{"formula": "VFe2Al", "sg": "Fm-3m", "xc": "DFT-LDA", "unit cell volume [Å³]": 175.0, "number of formula units Z": 4, "volume per atom [Å³]": 10.94}
{"formula": "TiW2NiB3", "sg": "Cmcm", "xc": "r²SCAN+rVV10", "cell volume V [Å³]": 284.2, "number of formula units Z": 4, "volume per atom [Å³]": 10.15}
{"formula": "C12H18Br2", "sg": "P2_1/c, monoclinic", "xc": "r²SCAN+rVV10", "unit cell volume (Z = 2) [Å³]": 576.6}
{"formula": "ZrV2CrC4", "sg": "R3m", "xc": "DFT (PBEsol)", "cell volume (hexagonal axes) [Å³]": 229.2, "number of formula units Z": 3}